According to r2SCAN, hexagonal Sr2NiSi3 [P-62m, no. 189] has a unit cell volume of 396.3 Å³ and a number of formula units Z of 3.

At the HSE06 level, trigonal ZnHgTe2 [P3m1, no. 156] shows a unit cell volume of 128.5 Å³, a number of formula units Z of 1 and a volume per atom of 32.13 Å³.

At the SevenNet-l3i5 (machine-learned potential) level, rhombohedral calcium titanium oxide [R3m, no. 160] shows a unit cell volume (hexagonal axes, 15 atoms) of 179.6 Å³ and a volume per atom of 11.97 Å³.

According to r2SCAN, hexagonal RuV3S6 [P6322, no. 182] has a unit cell volume of 316.2 Å³ and a number of atoms in the cell of 20.

According to PET-OMat-S (machine-learned potential), trigonal Mg3Zn2CdTe6 [P31m, no. 157] has a unit cell volume (Z = 1) of 397.4 Å³ and a volume per atom of 33.12 Å³.

According to MACE-MPA-0 (machine-learned potential), tetragonal strontium copper tellurate [I4/m, no. 87] has a unit cell volume of 262.5 Å³ and a number of atoms in the cell of 20.

According to r2SCAN+rVV10, rhombohedral Co3TeO8 [R-3m, no. 166] has a unit cell volume (hexagonal axes, Z = 3) of 378.4 Å³ and a volume per atom of 10.51 Å³.

At the r2SCAN level, cubic Ni7Si [Fm-3m, no. 225] shows a unit cell volume of 335.7 Å³, a number of formula units Z of 4 and a volume per atom of 10.49 Å³.

At the r2SCAN level, rhombohedral RbGeI3 [R3m] shows a unit cell volume (hexagonal axes) of 663.1 Å³ and a number of atoms in the cell of 15.

At the PBEsol level, rhombohedral NaYbS2 [R-3m, no. 166] shows a unit cell volume (hexagonal axes, 12 atoms) of 255.1 Å³ and a volume per atom of 21.26 Å³.

According to r2SCAN, CdSe [Cmc21] has a unit cell volume of 230.9 Å³ and a number of atoms in the cell of 8.

At the HSE06 level, rhombohedral ZnHgPb2O6 [R3, no. 146] shows a unit cell volume (hexagonal axes) of 393.4 Å³ and a number of formula units Z of 3.

According to r2SCAN, In2Ta3S6 [R32] has a unit cell volume (hexagonal axes) of 740.9 Å³ and a number of atoms in the cell of 33.

At the r2SCANh level, monoclinic cesium pentatitanate [C2/m, no. 12] shows a unit cell volume of 1071 Å³ and a number of atoms in the cell of 72.

At the r2SCAN level, monoclinic AgCuO2 [P21/c, no. 14] shows a unit cell volume of 92.56 Å³ and a number of atoms in the cell of 8.

At the r2SCAN+U level, Fe2W2O9 [Cmc21] shows a unit cell volume of 731.1 Å³ and a number of atoms in the cell of 52.